Simulation summary

## ε-tellurium tetraiodide
DFT-PBEsol results
cell volume V (Z = 16): 3293 Å³

## Ni3Hf2S2 [R-3m]
DFT-PBE results
cell volume V (hexagonal axes): 310.0 Å³
number of formula units Z: 3

## Cs3AgI4 [I-43m]
HSEsol results
cell volume V: 722.1 Å³
number of formula units Z: 2

## RbCsIn2Se4 [P-6m2]
PET-OMAD-S (machine-learned potential) results
cell volume V: 231.2 Å³
number of formula units Z: 1

## Bi<sub>12</sub>SnNi<sub>4</sub> [Im-3]
DFT-PBE results
cell volume V: 914.6 Å³
number of atoms in the cell: 34

## Hg2Nb3TeS6 [P-62m]
DFT-r2SCAN results
cell volume V (Z = 1): 249.0 Å³

## CsCl-type AuMg
vdW-DF-cx results
cell volume V (Z = 1): 35.25 Å³
volume per atom: 17.62 Å³

## Co<sub>3</sub>Cl<sub>5</sub>Br [Cm]
rev-vdW-DF2 results
cell volume V (18 atoms): 372.2 Å³

## SnSi<sub>2</sub>Ge<sub>3</sub> [I-4m2]
AM05 results
cell volume V (12 atoms): 286.9 Å³
volume per atom: 23.91 Å³

## Cu2SiP2Cl2 [Fmm2]
DFT-PBE results
cell volume V: 664.6 Å³
number of formula units Z: 4

## BiTiPb<sub>2</sub>Se<sub>6</sub> [R-3]
DFT-PBEsol results
cell volume V (hexagonal axes, Z = 3): 828.9 Å³
volume per atom: 27.63 Å³

## Ga<sub>2</sub>InAu<sub>3</sub>Sb<sub>2</sub> [Pmm2]
PET-OMAD-S (machine-learned potential) results
cell volume V (8 atoms): 185.6 Å³